Computed values

Formula; Symmetry; System; Functional; Result
WSb2O6(100); No. 2; outermost layer O, subsurface Sb, from the bulk band edges; r²SCAN; valence band maximum below the vacuum level 6.6 eV
GaBr2; No. 12; -; HSE06+BSE; "binding energy E_bind of the lowest momentum-direct exciton 0.789 eV; lowest optically allowed excitonic transition energy 2.865 eV; refractive index n at 589 nm with electron-hole interaction 2.221"
IrNb3S8; C2/c; -; r²SCAN+rVV10; "stiffness coefficient c11 161 GPa; stiffness coefficient c12 35.1 GPa; stiffness coefficient c13 18.8 GPa; stiffness coefficient c22 158 GPa; stiffness coefficient c23 16.9 GPa; stiffness coefficient c33 41.4 GPa"
Hf2Ni4ZnAl(10-10); No. 164; thickness t = 10.5 Å; r²SCAN; "⟨dNN⟩ 2.426 Å; film thickness measured between the outermost atomic centers 9.127 Å; shortest interatomic distance 2.353 Å"